Simulation summary

DFT-r2SCAN run on Os5Tb12C15 in P-62m, Os-189 Moessbauer spectrometry finished: average Mössbauer isomer shift with respect to the iridium-189 source = -1.33 mm/s
DFT-r2SCAN run on SnOsPa in P-62m, Os-189 Moessbauer spectrometry finished: average Mössbauer isomer shift with respect to the iridium-189 source = -0.79 mm/s